First-principles data

We ran PBEsol on ZrMg2S4 in C2/m and found that its unit cell volume (14 atoms) is 313.9 Å³.
When Zr2TiB6 in R-3m is calculated with PBE, the unit cell volume (hexagonal axes) is 263.7 Å³ and the number of formula units Z is 3.
We ran r2SCAN on Zn4Rh4Ba3 in I-43m and found that its unit cell volume is 489.5 Å³ and its number of formula units Z is 2.
We ran HSE06 on Si5Ge in P3m1 and found that its unit cell volume (6 atoms) is 123.1 Å³.
We ran PBE on monoclinic TiNi and found that its unit cell volume is 55.35 Å³ and its number of formula units Z is 2.
When FeV3Nb2 in R-3m is calculated with r2SCAN, the unit cell volume (hexagonal axes) is 260.3 Å³ and the number of atoms in the cell is 18.
When WSnK2O6 in P4/mmm is calculated with PBEsol, the unit cell volume is 128.5 Å³, the number of formula units Z is 1 and the volume per atom is 12.85 Å³.
When H-phase AlTi2N is calculated with AM05, the unit cell volume (8 atoms) is 102.7 Å³.
When TaFeN2 in P63/mmc is calculated with r2SCAN, the unit cell volume (8 atoms) is 80.24 Å³.
We ran HSE06 on L12 Pd3Y in Pm-3m and found that its unit cell volume is 68.72 Å³ and its number of atoms in the cell is 4.
We ran PBE on FeMn3Y2 in C2/m and found that its unit cell volume is 199.4 Å³ and its number of formula units Z is 2.
When Mn3Nd2Sb3O14 in C2/m is calculated with PBE+U, the unit cell volume is 564.5 Å³ and the number of formula units Z is 2.
We ran SG4 on Ga3NiLa4 in Pmm2 and found that its unit cell volume (Z = 1) is 201.6 Å³.
When Hf4Co2Ni2Si5Ge3 in Cm is calculated with HSE06, the unit cell volume is 459.7 Å³, the number of atoms in the cell is 32 and the volume per atom is 14.37 Å³.
When IrNa4O5 in I4 is calculated with r2SCAN, the unit cell volume is 245.0 Å³, the number of atoms in the cell is 20 and the volume per atom is 12.25 Å³.
We ran PET-OMat-S (machine-learned potential) on Al3In2Sb5 in R3m and found that its unit cell volume (hexagonal axes) is 979.4 Å³ and its number of formula units Z is 3.
When Al4NiSc in Cmcm is calculated with r2SCAN, the unit cell volume (24 atoms) is 384.2 Å³ and the volume per atom is 16.01 Å³.
We ran r2SCAN on Ti4RhAg in P4/mmm and found that its unit cell volume (Z = 1) is 97.50 Å³.
We ran r²SCAN+U on MnSi2O5 in C2/c and found that its unit cell volume (Z = 4) is 311.0 Å³ and its volume per atom is 9.720 Å³.
We ran r²SCAN+U+rVV10 on Cs2CoC2O6 in C2/m and found that its unit cell volume (Z = 2) is 325.8 Å³ and its volume per atom is 14.81 Å³.
When Hf2CaSrO6 in I-42m is calculated with PBE, the unit cell volume is 270.1 Å³ and the number of formula units Z is 2.
When FeRuZrGe in F-43m is calculated with PBEsol, the unit cell volume (Z = 4) is 226.1 Å³.
When HfTi2NbN4 in P2/m is calculated with PBEsol, the unit cell volume is 81.05 Å³ and the number of formula units Z is 1.
We ran HSEsol on K3Nb2AsSe11 in Cc and found that its unit cell volume (Z = 4) is 1875 Å³.
When GeSb2S2Te2 in R3m is calculated with LDA, the unit cell volume (hexagonal axes) is 524.6 Å³ and the number of atoms in the cell is 21.
We ran BEEF-vdW on Zr2SnSe3Te3 in Cm and found that its unit cell volume (18 atoms) is 570.0 Å³.
When GeO2 in P63/mmc is calculated with PBE, the unit cell volume is 256.6 Å³ and the number of formula units Z is 4.
We ran r2SCAN on Au3Ge in I4/mmm and found that its unit cell volume (Z = 2) is 141.9 Å³.
When Pb2Mo in I4/mcm is calculated with PBEsol, the unit cell volume is 266.2 Å³ and the number of formula units Z is 4.
We ran SevenNet-l3i5+D3(BJ) (machine-learned potential) on Mg3H4Si2O9 in P31m and found that its unit cell volume (18 atoms) is 178.6 Å³.
When beta-Sr2GeN2 is calculated with r²SCAN+rVV10, the unit cell volume is 742.0 Å³ and the number of atoms in the cell is 40.
When CrLiP2Se6 in C2 is calculated with r²SCAN+rVV10, the unit cell volume is 454.6 Å³ and the number of atoms in the cell is 20.